First-principles data

* Hf2Si (I4/mcm): DFT (PBEsol) elastic constant C33 287.1 GPa, elastic constant C44 127.5 GPa, Poisson's ratio (Hill average) 0.216, longitudinal speed of sound in a polycrystal 4.984 km/s, transverse speed of sound in a polycrystal 2.999 km/s, elastic Debye temperature 375.8 K
* TaMo2CN2 (P-6m2): DFT (PBEsol) elastic constant C33 858.9 GPa, elastic constant C44 222.1 GPa, Drude plasma energy (mean over directions) 4.330 eV, Drude plasma energy (in the basal plane) 4.311 eV, resistivity times mean free path, ρλ (mean over directions) 13.09 10⁻¹⁶ Ω m², resistivity times mean free path, ρλ (in the basal plane) 13.04 10⁻¹⁶ Ω m²